Computed values

r2SCAN+rVV10 predicts that C12H7Br3O (space group P-1) has a pressure derivative of the band gap of -92.1 meV/GPa, a calculated V(dE_g/dV) of 0.92 eV, a calculated V(∂Eg^dir/∂V) of 0.66 eV and a bulk modulus B of 10.0 GPa.